crystal & space group & system & functional & remark & result \\
\hline
Ba4Bi2O & #107 & V_Ba center, 4b position, fractional coordinates 0, 0.5, 0.16, optimal growth conditions for forming the defect & r2SCAN+rVV10 with HSE06 band edges & further charges may be stable & formation energy with Fermi level at valence band top (charge -1) 1.61 eV; formation energy with Fermi level at valence band top (charge -2) 1.70 eV \\
antifluorite disodium selenide & - & N_Se center, defect formation energy minimized over growth conditions & r2SCAN+rVV10 with HSE06 band edges & - & formation energy with Fermi level at valence band top (charge +2) 1.31 eV; formation energy with Fermi level at valence band top (charge +1) 1.69 eV; formation energy with Fermi level at valence band top (charge 0) 2.56 eV; formation energy with Fermi level at valence band top (charge -1) 4.89 eV \\
Hg2CdZnS4 & #121 & H_i center, defect formation energy minimized over growth conditions & r2SCAN with HSE06 band edges & - & formation energy with Fermi level at valence band top (charge +1) 0.07 eV; formation energy with Fermi level at valence band top (charge 0) 1.43 eV \\
SrMgNiH4 & #198 & V_H center, lattice site 4a (0.93 0.93 0.93), host decomposition products as atomic reservoirs & r2SCAN with HSE06 band edges & further charges may be stable & formation energy with Fermi level at valence band top (charge +1) -0.41 eV; formation energy with Fermi level at valence band top (charge 0) 0.84 eV; formation energy with Fermi level at valence band top (charge -1) 2.90 eV \\
Ag2InBSe4 & #82 & V_B center, defect formation energy minimized over growth conditions & r2SCAN with HSE06 band edges & further charges may be stable & formation energy with Fermi level at valence band top (charge +1) 1.88 eV; formation energy with Fermi level at valence band top (charge 0) 2.00 eV; formation energy with Fermi level at valence band top (charge -3) 4.39 eV \\
Ta3SBr7 & #8 & Te_Br center, 2a site (0.44, 0, 0.27), most favorable growth conditions for the defect & r2SCAN+rVV10 with HSE06 band edges & - & formation energy with Fermi level at valence band top (charge +1) 0.52 eV; formation energy with Fermi level at valence band top (charge 0) 0.56 eV; formation energy with Fermi level at valence band top (charge -1) 1.49 eV \\
InAsS3 & #62 & V_In center, defect formation energy minimized over growth conditions & r2SCAN+rVV10 with HSE06 band edges & further charges may be stable & formation energy with Fermi level at valence band top (charge +3) -1.26 eV; formation energy with Fermi level at valence band top (charge +2) -0.04 eV; formation energy with Fermi level at valence band top (charge +1) 0.38 eV; formation energy with Fermi level at valence band top (charge -1) 2.10 eV; formation energy with Fermi level at valence band top (charge -2) 4.03 eV; formation energy with Fermi level at valence band top (charge -3) 6.29 eV \\
Y(SeO3)F & #11 & O_i center, defect formation energy minimized over growth conditions & r2SCAN with HSE06 band edges & - & formation energy with Fermi level at valence band top (charge +1) 1.76 eV; formation energy with Fermi level at valence band top (charge -1) 4.27 eV; formation energy with Fermi level at valence band top (charge -2) 7.45 eV \\
Mg3TeSe2 & #9 & Te_i center, defect formation energy minimized over growth conditions & r2SCAN+rVV10 with HSE06 band edges & - & formation energy with Fermi level at valence band top (charge +3) 0.68 eV; formation energy with Fermi level at valence band top (charge +2) 0.25 eV; formation energy with Fermi level at valence band top (charge +1) 1.39 eV; formation energy with Fermi level at valence band top (charge 0) 2.28 eV; formation energy with Fermi level at valence band top (charge -1) 5.33 eV \\
ordered Hg0.5Zn0.5Se & #33 & F_Se center, 4a site (0.07, 0.61, 0.65), most favorable growth conditions for the defect & r2SCAN+rVV10 with HSE06 band edges & - & formation energy with Fermi level at valence band top (charge +1) 0.22 eV; formation energy with Fermi level at valence band top (charge -1) 2.07 eV \\
Mg2CdTe3 & #9 & Cd_Te center, 4a site (0.37, 0.09, 0.12), most favorable growth conditions for the defect & r2SCAN+rVV10 with HSE06 band edges & - & formation energy with Fermi level at valence band top (charge +2) 0.12 eV; formation energy with Fermi level at valence band top (charge +1) 1.36 eV; formation energy with Fermi level at valence band top (charge 0) 2.61 eV; formation energy with Fermi level at valence band top (charge -1) 4.86 eV; formation energy with Fermi level at valence band top (charge -2) 7.65 eV; formation energy with Fermi level at valence band top (charge -3) 11.07 eV \\
Ba2InTaO6 & Fm-3m & Ta on In's site, in the growth that favours it most & r2SCAN with HSE06 band edges & further charges may be stable & formation energy with Fermi level at valence band top (charge +2) -6.90 eV; formation energy with Fermi level at valence band top (charge +1) -2.21 eV; formation energy with Fermi level at valence band top (charge 0) 2.53 eV; formation energy with Fermi level at valence band top (charge -1) 7.31 eV; formation energy with Fermi level at valence band top (charge -3) 18.08 eV; formation energy with Fermi level at valence band top (charge -4) 23.57 eV \\
Y2Mo3O12 (yttrium molybdate) & #113 & Y_i center, defect formation energy minimized over growth conditions & r2SCAN with HSE06 band edges & - & formation energy with Fermi level at valence band top (charge +3) -7.31 eV; formation energy with Fermi level at valence band top (charge +2) -3.75 eV; formation energy with Fermi level at valence band top (charge +1) 0.54 eV; formation energy with Fermi level at valence band top (charge 0) 4.88 eV \\
brannerite-type zinc metavanadate & - & Zn_i center, defect formation energy minimized over growth conditions & r2SCAN with HSE06 band edges & further charges may be stable & formation energy with Fermi level at valence band top (charge +2) -3.09 eV; formation energy with Fermi level at valence band top (charge +1) -0.59 eV \\
Ag2CuAsO4 & #1 & Cu_Ag center, 1a site (0, 0, 0), most favorable growth conditions for the defect & r2SCAN with HSE06 band edges & - & formation energy with Fermi level at valence band top (charge 0) 0.76 eV \\
CdZn4Te4Se & #44 & F_Se center, defect formation energy minimized over growth conditions & r2SCAN+rVV10 with HSE06 band edges & - & formation energy with Fermi level at valence band top (charge +1) 0.41 eV; formation energy with Fermi level at valence band top (charge 0) 1.79 eV; formation energy with Fermi level at valence band top (charge -1) 2.67 eV \\
BaP8 & P-1 & As on P's site, site 2i at 0.1 0.38 0.67, in the growth that favours it most & r2SCAN with HSE06 band edges & - & formation energy with Fermi level at valence band top (charge +2) 1.03 eV; formation energy with Fermi level at valence band top (charge +1) 0.39 eV; formation energy with Fermi level at valence band top (charge 0) 0.06 eV \\
Ca3SiO & #74 & Cl_O center, defect formation energy minimized over growth conditions & r2SCAN with HSE06 band edges & further charges may be stable & formation energy with Fermi level at valence band top (charge +1) 1.80 eV; formation energy with Fermi level at valence band top (charge 0) 2.38 eV \\
MgZnSeS & P3m1 & Se vacancy, in the growth that favours it most & r2SCAN with HSE06 band edges & further charges may be stable & formation energy with Fermi level at valence band top (charge +2) -0.92 eV; formation energy with Fermi level at valence band top (charge +1) 0.50 eV; formation energy with Fermi level at valence band top (charge 0) 2.18 eV \\
ScVO2(SeO3)2 & #14 & Cr_Sc center, defect formation energy minimized over growth conditions & r2SCAN with HSE06 band edges & - & formation energy with Fermi level at valence band top (charge +3) -0.02 eV; formation energy with Fermi level at valence band top (charge 0) 0.75 eV; formation energy with Fermi level at valence band top (charge -1) 3.91 eV \\
orthorhombic tungstia & #60 & Li_i center, defect formation energy minimized over growth conditions & r2SCAN with HSE06 band edges & - & formation energy with Fermi level at valence band top (charge +1) -2.65 eV; formation energy with Fermi level at valence band top (charge 0) 0.22 eV \\
WO2Cl2 (tungstyl chloride) & #26 & V_Cl center, μ_i fixed by the host's decomposition phases & r2SCAN+rVV10 with HSE06 band edges & further charges may be stable & formation energy with Fermi level at valence band top (charge +1) -1.35 eV; formation energy with Fermi level at valence band top (charge 0) 0.91 eV \\
cubic indium digermanate & - & N_O center, 8a site (0.12, 0.12, 0.12), most favorable growth conditions for the defect & r2SCAN with HSE06 band edges & further charges may be stable & formation energy with Fermi level at valence band top (charge +1) 3.40 eV; formation energy with Fermi level at valence band top (charge 0) 3.33 eV; formation energy with Fermi level at valence band top (charge -1) 4.20 eV \\
Ca2Ta2O7 & C2/m & Ca vacancy, in the growth that favours it most & r2SCAN with HSE06 band edges & - & formation energy with Fermi level at valence band top (charge +4) 2.80 eV; formation energy with Fermi level at valence band top (charge +3) 2.71 eV; formation energy with Fermi level at valence band top (charge +1) 4.03 eV; formation energy with Fermi level at valence band top (charge -1) 6.59 eV; formation energy with Fermi level at valence band top (charge -2) 8.56 eV \\